YSr5Te6 (C2/m, no. 12) / r2SCAN+rVV10 / E_f: -1.93 eV atom⁻¹